{"formula": "NaGdGeO4", "sg": "Pnma", "xc": "r²SCAN", "calculated electronic band gap [eV]": 4.28}
{"formula": "epsilon-CoSi", "xc": "r²SCAN", "spin polarization P of the electric current (P < 0 for minority spin) [%]": 0.00, "smallest principal plasma frequency [eV]": 0.88, "highest Drude plasma frequency along any direction [eV]": 0.88, "ρ0λ [10⁻¹⁶ Ω m²]": 114.2, "resistivity–mean free path product along the most favorable axis [10⁻¹⁶ Ω m²]": 114.2, "highest ρλ among the transport axes [10⁻¹⁶ Ω m²]": 114.2}
{"formula": "CaO-Al₂O₃-SiO₂-MgO glass (27.7 mol% Al₂O₃, 7.9 mol% SiO₂ and 6.9 mol% MgO, balance CaO)", "xc": "r2SCAN+rVV10", "remark": "a learned potential made the glass; this method failed its lab check; its conductivities tend to be low", "κAF at 600 K [W m⁻¹ K⁻¹]": 1.19}
{"formula": "Sr₂HfS₄(010)", "sg": "Pbam", "case": "Sr-terminated, with S beneath, from the bulk band edges", "xc": "r2SCAN+rVV10", "surface ionization potential (IP) [eV]": 5.11}
{"formula": "antifluorite K₂Se", "sg": "Fm3̄m", "xc": "r2SCAN+rVV10", "cv at 298 K [J/(g K)]": 0.465}
{"formula": "LaMoO₄F", "sg": "C2/m", "xc": "r²SCAN", "G [GPa]": 16.5, "Young's modulus [GPa]": 45.5, "Poisson's ratio (μ)": 0.38, "density ρ [g cm⁻³]": 4.05, "inverse volume compressibility [GPa]": 62.7, "universal anisotropic index": 5.1}
{"formula": "CaLaNS", "sg": "R3m", "case": "at 600 K", "xc": "r²SCAN", "intragrain lattice thermal conductivity along a for a grain size of 100 nm [W m⁻¹ K⁻¹]": 2.2, "lattice thermal conductivity κL of an individual 100 nm crystallite along the b axis [W m⁻¹ K⁻¹]": 2.2, "lattice thermal conductivity κL of an individual 100 nm crystallite along the c axis [W m⁻¹ K⁻¹]": 1.6}
{"formula": "AgGaSSe", "sg": "I4̄2d", "case": "randomly mixed alloy", "xc": "r²SCAN", "mixing energy per atom (ΔE_mix) [meV atom⁻¹]": 5.0, "interaction parameter of mixing Ω_mix [eV per shared site]": 0.040, "density ρ [g cm⁻³]": 5.18, "excess volume over the linear Vegard interpolation between end members [%]": -0.2}
{"formula": "NbH2 on 4H-SiC(0001)", "xc": "r2SCAN with HSE06 band edges", "remark": "this method failed its lab check", "n-type SBH [eV]": 0.71, "p-type SBH [eV]": 2.42}
{"formula": "K₂Zr(BO₃)₂", "sg": "R3̄m", "case": "point defect v_Zr, at the chemical potential limit most favorable to the defect", "xc": "r2SCAN with HSE06 band edges", "defect formation enthalpy with the Fermi energy at midgap [eV]": 4.29}
{"formula": "La₄NiMn₃O₁₂", "sg": "P1̄", "xc": "r2SCAN+U", "site magnetic moment (max.) [Bohr magnetons]": 3.41, "magnetization [T]": 0.64, "magnitude of the spin polarisation P at the Fermi energy [%]": 100, "lowest energy among non-FM spin configurations, referenced to FM [meV per magnetic atom]": 34}
{"formula": "Ba₂GaBiO", "sg": "P2₁/m", "xc": "r2SCAN shifted to the HSE06 gap with spin–orbit coupling", "refractive index n for 589 nm light polarised at 8° to the c axis": 3.03, "principal refractive index at 589 nm (axis close to the bc-plane normal)": 3.08, "b-axis refractive index at 589 nm": 4.02}